Computed values

formula & symmetry & system & functional & remark & result \\
\hline
tetragonal Ba2LaTaO6 & I4/m & - & PBEsol & without LO-TO splitting & highest phonon wavenumber at q = 0 (without LO–TO splitting) 777 cm-1 \\
TiTaGe2Sb2 & P4mm & - & r2SCAN & - & N(E_F) 0.32 per eV per atom \\
tetragonal LaNi2Sn2(001) surface & I4/mmm & top layer half a plane of La, then Sn & r2SCAN & - & isotropic surface stress f (tensile positive) 0.1 N/m \\
Be2PN3 & Cmc21 & N and P on each other's sites, charge: 0 & r2SCAN & - & energy required to interchange two atoms on nearby lattice sites 9.86 eV \\
sapphire (aluminum(III) oxide) & - & chlorine replacing oxygen & HSE06 & the host may rearrange around Cl_O(-1) & metastable (0/−) thermodynamic transition level above the valence band edge 7.27 eV; metastable (0/−) thermodynamic transition level below the conduction band edge 0.84 eV \\
vertical ZrS2/Mo0.25W0.75Te2 heterostructure of monolayers & - & - & r²SCAN+rVV10 with HSE06 band edges & unreliable, as it has next to no gap & conduction band discontinuity ΔE_c (positive if higher in ZrS2) -1.17 eV \\
amorphous Ta2O5 & - & Re on Ta's site, mean over sites & HSE06 & this method failed its lab check; a learned potential made the glass & (−/2−) thermodynamic transition level above the valence band edge 4.33 eV; (−/2−) thermodynamic transition level below the conduction band edge 0.56 eV; (2+/0) thermodynamic transition level above the valence band edge 2.66 eV; (2+/0) thermodynamic transition level below the conduction band edge 2.22 eV \\
monoclinic C4H14Cl2N2O6Zn & C2/c & - & r²SCAN+rVV10 & - & effective mass of electrons 3.00 m0 \\
LuGaB2O6 & R-3 & - & mBJ & - & effective mass of electrons 0.60 m0 \\
orthorhombic disilicon dinitride oxide & Cmc2_1 & fluorine replacing oxygen neighboring a silicon vacancy & r2SCAN & the host may rearrange around v_Si(-2); v_Si can rearrange into a lower defect & association energy (isolated defects minus complex) for F_O[+] + V_Si[2−] ⇌ (F_O-V_Si)[−] 4.07 eV \\
tetragonal Na2SnCl4I2 & I4/mmm & - & PBEsol & - & volume 30 Å³/atom \\
tetragonal HfTaMo2 & P4/mmm & - & r2SCAN & - & Hf-site V_zz -1.74 ×10²¹ V/m²; η_Q(Hf) 0.00; absolute value of eQV_zz/h at the hafnium nucleus 142 MHz; frequency of the uppermost Hf NQR line 30.5 MHz; Ta-site V_zz 1.89 ×10²¹ V/m²; η_Q(Ta) 0.00 \\